Nb2CTe (Imm2), (100) surface, 6.4 Å film; GGA-PBEsol (remark: doubtful: it includes the strain energy of another functional's geometry); surface formation energy: 0.94 J m⁻²
intermetallic Rb<sub>3</sub>Au<sub>7</sub> (Cmmm); r²SCAN; volumetric mass density: 9.85 g/cc; formation energy with respect to competing phases: -24 meV atom⁻¹; atomisation energy per atom: 2.93 eV per atom; density of states at the Fermi energy: 0.21 per eV per atom
gold aluminum lead oxide (Au<sub>2</sub>AlPbO<sub>4</sub>) (P-6m2); GGA-PBE; D(E) averaged from about 0.4 eV below to about 0.4 eV above E<sub>F</sub>: 0.243 states/eV per atom
rubidium silver bismuth selenide (RbAgBi<sub>2</sub>Se<sub>4</sub>) (R-3m); HSE; theoretical energy band gap: 1.10 eV